compound; space group; case; functional; remark; highest phonon wavenumber at q = 0 (without LO–TO splitting) [cm-1]; observed
β-molybdenum digermanide; -; -; r²SCAN; without LO-TO splitting; 265; -
Tl2NbBr2I4; I4/mmm; -; SevenNet-0 (machine-learned potential); "doubtful: it relaxed to a cell whose proportions differ from the given one's by over 8%; without LO-TO splitting"; 236; -
zinc-blende CdSe; F-43m; +1.5% uniaxial strain along [110]; optB86b-vdW; without LO-TO splitting; 163; unstrained CdSe (zincblende, F-43m): zone-centre TO phonon = 169 cm⁻¹ (300 K)
C20H8S2; P21/c; at 3 GPa; r2SCAN+D3(BJ); without LO-TO splitting; 3249; -
monoclinic copper(II) chloroaluminate; #14; -; r2SCAN+rVV10; without LO-TO splitting; 578; -
tetragonal CaCdSi2N4; #82; in the unit cell of CaZnSi2N4; r2SCAN+D4; without LO-TO splitting; 1001; -
hexagonal BaCdSn; #194; -; r²SCAN; without LO-TO splitting; 152; -
Ba2AlTaO6; Fm-3m; -; SG4; without LO-TO splitting; 782; -
trigonal ordered PtS1.25Te0.75; #156; -; rVV10; without LO-TO splitting; 302; -
Rb3AuI2; I4/mmm; -; HSE; without LO-TO splitting; 75; -
tetragonal AgHg2GaO4; #121; -; SevenNet-0 (machine-learned potential); without LO-TO splitting; 562; -
Pb4Sn2S3Se3; C2/m; -; MACE-MPA-0 (machine-learned potential); without LO-TO splitting; 189; -